Simulation summary

crystal, symmetry, functional, remark, result
Mg₄Sn₃GeAs₈, P1, DFT-r2SCAN, -, volume of the conventional unit cell (16 atoms) 430.9 Å³; volume per atom 26.93 Å³
Sc2O, Fd-3m, DFT-r2SCAN, -, volume of the conventional unit cell 743.5 Å³; number of atoms in the cell 48; volume per atom 15.49 Å³
Sb₂Si₃O₉, P6₃/m, PBE+D3, -, volume of the conventional unit cell 389.5 Å³; number of atoms in the cell 28
Cu₂CdHfS₄, Fmm2, DFT-r2SCAN, -, volume of the conventional unit cell 674.0 Å³; number of formula units Z 4
Sc₂PSb, P6₃/mmc, DFT-PBEsol, -, volume of the conventional unit cell 168.7 Å³; number of formula units Z 2
CsSrCrUO₆, F4̄3m, DFT-HSE06, -, volume of the conventional unit cell (40 atoms) 557.6 Å³
strontium nitride hydride (Sr₂NH), R3̄m, PET-OMAD-S (machine-learned potential), -, volume of the conventional unit cell (hexagonal axes) 229.5 Å³; number of formula units Z 3
WC-type molybdenum mononitride, P6̄m2, DFT-PBEsol, -, volume of the conventional unit cell 19.77 Å³; number of formula units Z 1
In₃Ga₅P₈, P3m1, r2SCAN+D3(BJ), -, volume of the conventional unit cell 351.5 Å³; number of formula units Z 1
TaTiFe₄, F4̄3m, DFT-r2SCAN, doubtful, volume of the conventional unit cell 318.3 Å³; number of atoms in the cell 24
Ga₅AlP₆, P3m1, DFT-PBEsol, -, volume of the conventional unit cell 247.3 Å³; number of atoms in the cell 12
K₃Pu₂ZrTe₆, C2/m, r2SCAN+rVV10, -, volume of the conventional unit cell 839.5 Å³; number of formula units Z 2
CsAlVO(PO4)2·H2O, P21/c, r2SCAN+U, -, volume of the conventional unit cell 886.7 Å³; number of formula units Z 4
NbVMo₄, Cmmm, SevenNet-l3i5 (machine-learned potential), -, volume of the conventional unit cell (12 atoms) 190.6 Å³
K₂AgCl₃, P6₃/mmc, r2SCAN+rVV10, -, volume of the conventional unit cell 347.6 Å³; number of formula units Z 2
WAg, Cmmm, DFT-PBEsol, -, volume of the conventional unit cell (4 atoms) 64.36 Å³